At the r2SCAN level, MnInZrS3 [Cmcm] shows a quadrupole coupling size (In) of 51.7 MHz, a highest NQR line (In) of 8.56 MHz, a field gradient Vzz (Zr) of 1.89 ×10²¹ V/m², a field gradient's asymmetry (Zr) of 0.38, a quadrupole coupling size (Zr) of 8.05 MHz and a highest NQR line (Zr) of 2.35 MHz.
According to PBEsol, La3RhCd3Sn2 [P-62m] has a density of states within about 0.2 eV of the Fermi level of 0.460 states/eV per atom.